{"formula": "α-SrSiO3", "sg": "C2/c", "xc": "r2SCAN+rVV10", "calculated smallest valence-to-conduction band separation at the same k-point [eV]": 5.30}
{"formula": "sodium calcium arsenide (NaCaAs)", "sg": "F-43m", "xc": "HSE06 hybrid DFT", "calculated smallest valence-to-conduction band separation at the same k-point [eV]": 2.42, "calculated E_g^SOC [eV]": 2.32}
{"formula": "BiSbTe", "sg": "Pnma", "xc": "HSE06 hybrid DFT", "calculated smallest valence-to-conduction band separation at the same k-point [eV]": 0.08}
{"formula": "potassium copper telluride (K2Cu2Te5)", "sg": "Cmcm", "xc": "HSE06 hybrid DFT", "calculated smallest valence-to-conduction band separation at the same k-point [eV]": 0.44, "calculated E_g^SOC [eV]": 0.28, "calculated lowest direct energy gap with spin–orbit effects [eV]": 0.39}